Computed values

According to r²SCAN with HSE06 band edges, the Mg$_\text{Hf}$ defect in monoclinic Mg$_2$HfO$_4$ (space group C2/m, No. 12) (remark: further charges may be stable) has an unpaired-electron count n$_{unp}$ at a net charge of -1 of 1 and an unpaired-electron count n$_{unp}$ at a net charge of -2 of 0.00.